DFT results

Task: estimate the DFT-r2SCAN result for HfTi$_7$N$_8$ (#225) (for T = 600 K).
Answer: frequency below which heat is carried (50%) 93 cm-1 and frequency below which heat is carried (90%) 207 cm-1

Task: estimate the DFT-r2SCAN result for Ca$_5$VN$_5$ (#57) (for T = 600 K).
Answer: frequency below which heat is carried (50%) 71 cm-1 and frequency below which heat is carried (90%) 249 cm-1